{"formula": "half-Heusler TiPdGe", "xc": "PET-OMAD-S (machine-learned potential)", "lowest optical phonon at the zone centre (negative if imaginary) [cm⁻¹]": 208.9, "mean linear thermal expansion coefficient at 300 K [10⁻⁶/K]": 8.943, "mean Grüneisen parameter at 300 K": 1.673, "heat capacity at constant pressure at 300 K [J/(mol K)]": 70.41, "entropy at 298.15 K [J/(mol K)]": 90.99}
{"formula": "Li2EuBe2Ge2", "sg": "R-3m", "xc": "r²SCAN+rVV10, quasi-harmonic to first order, at constant pressure, with the electrons' part, if any", "heat capacity at constant pressure at 300 K by r2SCAN [J/(mol K)]": 152.6}